UGeSe in I4/mmm / MACE-MPA-0 (machine-learned potential) / cell volume V: 259.5 Å³ / number of formula units Z: 4 / volume per atom: 21.62 Å³
GaBSb$_{2}$ in C2/m / DFT (PBE) / cell volume V: 162.7 Å³ / number of formula units Z: 2
Fe$_{3}$NiP$_{10}$S$_{2}$ in P$\bar{1}$ / DFT (PBEsol) / cell volume V (16 atoms): 226.2 Å³
CsCo$_{2}$As$_{2}$ in I4/mmm / r2SCAN meta-GGA / cell volume V (Z = 2): 214.6 Å³
Cs$_{4}$SrSb$_{2}$ in R$\bar{3}$m / DFT (PBE) / cell volume V (hexagonal axes): 1378 Å³ / number of formula units Z: 3 / volume per atom: 65.62 Å³
AgAu$_{4}$In in P$\bar{6}$m2 / DFT (PBEsol) / cell volume V: 107.4 Å³ / number of atoms in the cell: 6
Cs$_{2}$RbCa$_{2}$VMo$_{2}$O$_{12}$ in C2/c / r2SCAN meta-GGA / cell volume V: 1559 Å³ / number of formula units Z: 4
Li$_{3}$TaS$_{4}$ in P$\bar{4}$3m / PET-MAD-S 1.6 (machine-learned potential) / cell volume V: 223.5 Å³ / number of formula units Z: 1 / volume per atom: 27.94 Å³
GeCrTe$_{3}$ in R$\bar{3}$ / PET-OMat-S+D3(BJ) (machine-learned potential) / cell volume V (hexagonal axes): 792.9 Å³ / number of atoms in the cell: 30 / volume per atom: 26.43 Å³
Au$_{4}$CoIn$_{2}$Sn in Pmm2 / PET-OMat-S (machine-learned potential) / cell volume V (8 atoms): 163.0 Å³ / volume per atom: 20.37 Å³
WN$_{2}$ in Fd$\bar{3}$m / PET-OMAD-S (machine-learned potential) / cell volume V (24 atoms): 621.8 Å³
Ga$_{3}$Al$_{2}$Bi$_{5}$ in I$\bar{4}$m2 / r2SCAN+SOC / cell volume V: 649.0 Å³ / number of atoms in the cell: 20 / volume per atom: 32.45 Å³
YAP (YAlO$_{3}$) / r2SCAN meta-GGA / cell volume V: 203.6 Å³ / number of formula units Z: 4
MoN$_{2}$ in Fd$\bar{3}$m / PET-MAD-S 1.6 (machine-learned potential) / cell volume V: 616.5 Å³ / number of formula units Z: 8 / volume per atom: 25.69 Å³
Ni6AlAs in P4/mmm / DFT (PBEsol) / cell volume V (Z = 1): 87.58 Å³
CaMn$_{2}$Sn$_{2}$ in I4/mmm / PET-OMat-S (machine-learned potential) (remark: not the ground state; doubtful: it relaxed to a cell whose proportions differ from the given one's by over 8%) / cell volume V: 233.3 Å³ / number of formula units Z: 2 / volume per atom: 23.33 Å³
In$_{2}$Ga$_{2}$SbP$_{3}$ in R3m / DFT (PBE) / cell volume V (hexagonal axes): 621.8 Å³ / number of formula units Z: 3 / volume per atom: 25.91 Å³
1T'-MoTe$_{2}$ / r2SCAN+D3(BJ) / cell volume V (Z = 4): 308.5 Å³ / volume per atom: 25.71 Å³
CsTaAs$_{2}$O$_{8}$ in C2/m / r2SCAN meta-GGA / cell volume V (24 atoms): 430.6 Å³
MgLaNO in P4/mmm / LAK / cell volume V (Z = 1): 62.84 Å³
CdSnAsP in Cc / r2SCAN+rVV10 / cell volume V (Z = 4): 424.5 Å³
TaTi$_{3}$Si$_{4}$ in Fmmm / PW91 / cell volume V (32 atoms): 484.4 Å³ / volume per atom: 15.14 Å³
LaZrPd$_{2}$Sb$_{2}$ in P$\bar{3}$m1 / r2SCAN meta-GGA / cell volume V (6 atoms): 136.0 Å³ / volume per atom: 22.67 Å³
Cd$_{3}$ZnSTe$_{3}$ in R3m / Stillinger-Weber (force field) / cell volume V (hexagonal axes): 722.6 Å³ / number of formula units Z: 3